{"compound": "Pd₅Ag₂Au₂", "space_group": "P1̄", "method": "r²SCAN", "⟨V_Bader⟩(Pd) [Å3]": 15.6, "⟨V_Bader⟩(Ag) [Å3]": 15.0, "⟨V_Bader⟩(Au) [Å3]": 17.7}
{"compound": "Ta₆V₃Ni₃C₂", "space_group": "Imm2", "method": "r²SCAN", "⟨V_Bader⟩(Ta) [Å3]": 14.8, "⟨V_Bader⟩(V) [Å3]": 11.6, "⟨V_Bader⟩(Ni) [Å3]": 14.4, "⟨V_Bader⟩(C) [Å3]": 10.9}
{"compound": "EuCd₂Sb₂", "space_group": "P3̄m1", "method": "r2SCAN+rVV10", "⟨V_Bader⟩(Eu) [Å3]": 22.2, "⟨V_Bader⟩(Cd) [Å3]": 23.9, "⟨V_Bader⟩(Sb) [Å3]": 38.2}
{"compound": "Sc3Te4", "space_group": "Pbam", "method": "r2SCAN+rVV10", "⟨V_Bader⟩(Sc) [Å3]": 12.0, "⟨V_Bader⟩(Te) [Å3]": 40.8}
{"compound": "MgZrMo₃O₁₂ (zirconium magnesium molybdate)", "space_group": "Pna2₁", "method": "r²SCAN", "⟨V_Bader⟩(Mg) [Å3]": 4.7, "⟨V_Bader⟩(Zr) [Å3]": 10.2, "⟨V_Bader⟩(Mo) [Å3]": 11.5, "⟨V_Bader⟩(O) [Å3]": 18.7}
{"compound": "V₃Mo₂Cr₂", "space_group": "C2/m", "method": "r²SCAN", "⟨V_Bader⟩(V) [Å3]": 11.2, "⟨V_Bader⟩(Mo) [Å3]": 17.6, "⟨V_Bader⟩(Cr) [Å3]": 13.1}
{"compound": "RaGd₂Si₃O₁₀", "space_group": "P2₁/m", "method": "r²SCAN", "⟨V_Bader⟩(Ra) [Å3]": 28.4, "⟨V_Bader⟩(Gd) [Å3]": 14.9, "⟨V_Bader⟩(Si) [Å3]": 2.8, "⟨V_Bader⟩(O) [Å3]": 15.9}
{"compound": "Zr₆Fe₂N", "space_group": "P2₁/c", "method": "r²SCAN", "⟨V_Bader⟩(Zr) [Å3]": 17.7, "⟨V_Bader⟩(Fe) [Å3]": 23.2, "⟨V_Bader⟩(N) [Å3]": 12.2}
{"compound": "BaRh₂Sn", "space_group": "P6₃/mmc", "method": "r²SCAN", "⟨V_Bader⟩(Ba) [Å3]": 29.0, "⟨V_Bader⟩(Rh) [Å3]": 23.4, "⟨V_Bader⟩(Sn) [Å3]": 25.4}
{"compound": "CaY₄Al₅", "space_group": "P4/mmm", "method": "r²SCAN", "⟨V_Bader⟩(Ca) [Å3]": 14.8, "⟨V_Bader⟩(Y) [Å3]": 17.8, "⟨V_Bader⟩(Al) [Å3]": 30.4}
{"compound": "GaHfCl5", "space_group": "C2/c", "method": "r2SCAN+rVV10", "⟨V_Bader⟩(Ga) [Å3]": 25.0, "⟨V_Bader⟩(Hf) [Å3]": 11.6, "⟨V_Bader⟩(Cl) [Å3]": 31.6}
{"compound": "HgZnS2", "space_group": "Pnma", "method": "r2SCAN+rVV10", "⟨V_Bader⟩(Hg) [Å3]": 23.4, "⟨V_Bader⟩(Zn) [Å3]": 13.0, "⟨V_Bader⟩(S) [Å3]": 25.5}
{"compound": "Co₃In₂S₂", "space_group": "R3̄m", "method": "r²SCAN", "⟨V_Bader⟩(Co) [Å3]": 12.0, "⟨V_Bader⟩(In) [Å3]": 18.2, "⟨V_Bader⟩(S) [Å3]": 19.3}
{"compound": "wollastonite-2M (calcium metasilicate)", "method": "r²SCAN", "⟨V_Bader⟩(Ca) [Å3]": 12.1, "⟨V_Bader⟩(Si) [Å3]": 2.8, "⟨V_Bader⟩(O) [Å3]": 17.1}
{"compound": "Na2VOF5", "space_group": "P1", "method": "r²SCAN", "⟨V_Bader⟩(Na) [Å3]": 8.6, "⟨V_Bader⟩(V) [Å3]": 6.0, "⟨V_Bader⟩(O) [Å3]": 18.0, "⟨V_Bader⟩(F) [Å3]": 16.4}
{"compound": "Sc₂Rh₅AlB₂", "space_group": "P4/mbm", "method": "r²SCAN", "⟨V_Bader⟩(Sc) [Å3]": 9.7, "⟨V_Bader⟩(Rh) [Å3]": 18.0, "⟨V_Bader⟩(Al) [Å3]": 6.3, "⟨V_Bader⟩(B) [Å3]": 7.4}